Compound; Symmetry; System; observed; Functional; Remark; Result
Sc4Rh3Au; P4/mmm; -; -; r2SCAN; -; "11 component of the elastic stiffness tensor in Voigt notation 222 GPa; 12 component of the elastic stiffness tensor in Voigt notation 92.9 GPa; 13 component of the elastic stiffness tensor in Voigt notation 105 GPa; 33 component of the elastic stiffness tensor in Voigt notation 204 GPa; 44 component of the elastic stiffness tensor in Voigt notation 52.9 GPa; 66 component of the elastic stiffness tensor in Voigt notation 47.7 GPa"
C20H20Cl2N2O4; P-1; -; -; r2SCAN+rVV10; -; "band gap pressure coefficient -29.2 meV/GPa; computed V(dE_g/dV) 0.42 eV; computed dE_g^dir/d ln V 0.43 eV; hydrostatic bulk modulus 14.4 GPa"
V2Cr2Al5; Immm; -; -; LDA; -; net magnetization 0.0 μB per atom
La2PtP2; P6_3/mmc; -; -; r2SCAN; -; "principal EFG component Vzz at the La site -2.60 ×10²¹ V/m²; ηQ(La) 0.00; La NQCC (absolute value) 13.0 MHz; highest-frequency La NQR line 2.78 MHz"
Sr3P2F; C2/c; F 1s core level, reference: LiF, in space group 225; -; r2SCAN; -; "chemical shift of the core level 3.45 eV; initial-state core-level shift 5.13 eV; screening contribution to ΔEB -1.68 eV"
Fe2MnPd; Fm-3m; 10 GPa; -; HSE06; -; "density of states within about 0.2 eV of the Fermi energy 0.493 states/eV per atom; spin polarization near the Fermi level -54.01 %; largest atomic spin magnetic moment 3.531 Bohr magnetons"
Cu3(SeO3)2Cl2; C2/m; -; -; r2SCAN+rVV10; -; "formation energy relative to the convex hull 1 meV per atom; cohesive energy 3.71 eV per atom; theoretical density 4.39 g cm⁻³"
CdO; Fm-3m; neutral Li interstitial, 32-atom cell, O-rich; -; PBEsol; -; formation energy E_f -0.3 eV
Y6P2Te3S; C2/m; -; -; r2SCAN+rVV10; -; Fermi-level density of states 0.37 per eV per atom
Ag2MgSiS4; I-4; electrons; -; HSE06+SOC; -; "S (600 K, doping 1e+18 cm⁻³) -407 μV/K; S (600 K, doping 1e+19 cm⁻³) -217 μV/K; S (600 K, doping 1e+20 cm⁻³) -73 μV/K"
CsW3Te3; P6_3/m; -; -; r2SCAN+rVV10; -; "theoretical density 8.63 g cm⁻³; formation energy with respect to competing phases -17 meV per atom; cohesive energy 5.19 eV per atom; total DOS at the Fermi energy 0.15 per eV per atom"
AgCd2AlSe4; I-42m; -; -; r2SCAN+rVV10; -; "elastic shear modulus 16 GPa; Young's modulus E 43 GPa"
Zn2GaF8; P-1; -; -; HSE06; -; "largest magnitude of the magnetisation integrated over one F-centred atomic sphere 0.16 Bohr magnetons; largest magnitude of the magnetisation integrated over one Zn-centred atomic sphere 0.15 Bohr magnetons"
CsAs4F13; I-4; -; -; r2SCAN; -; "formation energy relative to the convex hull 0.0 meV per atom; cohesive energy 3.71 eV per atom; theoretical density 3.70 g cm⁻³"
AlSn4; P2/c; -; -; r2SCAN; -; "3p-projected local density of states at the Fermi level per eV per aluminum atom 0.18; 5s-projected local density of states at the Fermi level per eV per tin atom 0.082; 5p-projected local density of states at the Fermi level per eV per tin atom 0.41"
3R-MoTe2; R3m; electrons; -; r2SCAN+SOC; The undoped crystal's own electrons and holes change the coefficient by 10 μV/K or more up to 10¹⁹ per cm³ at 900 K, and the second set's often at heavier doping and lower temperature too. Those values hang on the gap, and on giving electrons and holes the same relaxation time. r2SCAN usually makes a gap too narrow. HSE06 gives these bands a gap of 1.18 eV; "maximum S²σ/τ at 300 K 30 ×10¹⁰ W/(m K² s); maximum S²σ/τ at 600 K 64 ×10¹⁰ W/(m K² s); maximum S²σ/τ at 900 K 85 ×10¹⁰ W/(m K² s)"
IrCu3Zn; P2_1/m; -; -; r2SCAN; -; "interband contribution to ε2 at 0.5 eV 92; interband contribution to ε2 at 0.75 eV 53; interband contribution to ε2 at 1 eV 41; interband contribution to ε2 at 1.25 eV 32; interband contribution to ε2 at 1.5 eV 26; interband contribution to ε2 at 2 eV 21"
IrGe4(10-10); P3_121; terminated by Ge over Ge; -; r2SCAN; -; outward displacement of the outermost Ge atoms relative to the slab centre -0.29 Å
Ba2SrCaSb2; P-4m2; -; -; HISS; -; computed E_gap 0.0 eV
NdSH; P4/nmm; -; -; PBEsol; -; largest atomic spin magnetic moment 2.878 Bohr magnetons
Cu2ZrP2; P-3m1; -; -; HSE06; doubtful: it includes the strain energy of another functional's geometry; ΔEf -0.8 eV per atom
Ag3Hf2F14; P-1; -; -; r2SCAN; -; "effective hole mass along a direction 45 degrees from the crystallographic b axis 5.3 mₑ; hole effective mass mh* at 25° from the (100) normal 8.1 mₑ; effective mass of holes at 40° to the ab-plane normal 22 mₑ"
CaCuO2; P4/mmm; temperature: 600 K; -; r2SCAN; -; "phonon frequency below which 50% of the heat is carried for a grain size of 100 nm 153 cm-1; phonon frequency below which 90% of the heat is carried for a grain size of 100 nm 332 cm-1"
Na2LiUSe4; Fmmm; -; -; r2SCAN shifted to the HSE06 gap; -; "computed offset of the absorption onset above the band gap 0.19 eV; direct absorption edge (α = 10 μm⁻¹) 2.35 eV; direct-transition absorption coefficient α(589 nm) 2.9 per μm; limiting efficiency of a 0.5-micrometre-thick solar cell based on the direct absorption spectrum 23.1 %"
LuFeC2; Amm2; -; -; r2SCAN; -; "C 2p orbital occupancy per atom 3.3; occupied C 2p band center relative to the Fermi level -5.47 eV"
Pd8AgGa2; C2/m; -; -; r2SCAN; -; "4d-projected local density of states at the Fermi level per eV per palladium atom 0.42; 4d-projected local density of states at the Fermi level per eV per silver atom 0.054; 4s-projected local density of states at the Fermi level per eV per gallium atom 0.097; 4p-projected local density of states at the Fermi level per eV per gallium atom 0.21"
SrRh6Sb3As; P-6m2; -; -; r2SCAN; -; "real permittivity ε′ at 633 nm 7.5; imaginary relative permittivity (2nk) at 633 nm 22"
NH4(H2O2)F; Pnma; -; -; r2SCAN+rVV10; -; hole effective mass along [100] 32 mₑ
MnFe8Pt3Pd4; P4mm; -; -; HSE06; -; net magnetization 2.0 μB per atom
Sc2S3; Fddd; (103) surface, ending in Sc2S3 over Sc2S3, from the bulk band edges; -; r2SCAN; -; surface IP 5.8 eV
Sr3Pt2Au; Cmmm; -; -; r2SCAN; -; "unscreened free-carrier plasma energy ħω_p 4.49 eV; unscreened plasma energy (minimum over polarisation directions) 4.25 eV; lowest plasmon energy 10.16 eV; localised surface plasmon Q factor (−ε1/ε2) for 633 nm light 0.08; fraction of incident sunlight absorbed by an opaque specimen 47 %; VLT (10 nm film) 29 %"
Pd(111) on Al2O3(11−20) (corundum structure); -; -; Pd on Al2O3: work of adhesion = 0.477 J/m² (polycrystal, liquid metal); r2SCAN+rVV10; this method failed a lab check: a work of adhesion's change between two substrates; "work of separation W_sep 1.23 J/m²; metal–substrate work of adhesion Wa (not exceeding 2σ_metal) 1.23 J/m²; Young's contact angle 111 degrees"